First-principles data

Within r2SCAN, zirconium telluride (Zr2Te) in Pnma, no. 62 is found to have a one-dimensional rms displacement of Zr atoms at 0 K of 0.037 Å and a one-dimensional rms displacement of Te atoms at 0 K of 0.033 Å. the V-W-Ir compound VW2Ir3 in Pmmm, no. 47 was studied in r2SCAN, where its absorption cross section per particle volume (C_abs/V) for a small sphere immersed in water, 400 to 700 nm equals 8.2 μm²/μm³ and its absorption cross section per particle volume (C_abs/V) for a small sphere immersed in water, 700 to 1350 nm equals 4.9 μm²/μm³. Sr3Be3SbAs2H3 in R3 was studied in r2SCAN, where its average high-frequency dielectric constant equals 8.032 and its directionally averaged long-wavelength refractive index equals 2.834. F on Te's site in SrCa2Te3 in Immm (site 4j at 0.5 0 0.17, in the growth that favours it most) was studied in r2SCAN+rVV10 with HSE06 band edges (remark: further charges may be stable), where its formation energy (EF = Eg/2) equals 0.45 eV.